Ni6OF11 (#6) was studied in r²SCAN+U, where its magnetic moment equals 0.00 μB per formula unit.

Y2Co2In (C2/c) was studied in r2SCAN meta-GGA (remark: other calculations of this phase find no net moment), where its magnetic moment equals 1.34 μB per formula unit.

Within r2SCAN meta-GGA, Mg3Co2Ga (#123) (remark: doubtful: it relaxed to a cell whose proportions differ from the given one's by over 8%; another spin order may be lower) is found to have a magnetic moment of 2.93 μB per formula unit.

Within r2SCAN meta-GGA, BaHfSe3 (P21/c) is found to have a magnetic moment of 0.00 μB per formula unit.

K2Cu2TeO6 (C2/m) was studied in r²SCAN+U, where its magnetic moment equals 0.00 μB per formula unit.

SrTaO3 (I4/mcm) was studied in r2SCAN meta-GGA, where its magnetic moment equals 0.00 μB per formula unit.

Within r2SCAN meta-GGA, ZrCo2Ge2 (#139) is found to have a magnetic moment of 0.00 μB per formula unit.

RbMnO4 (I41/a) was studied in r2SCAN meta-GGA, where its magnetic moment equals 0.00 μB per formula unit.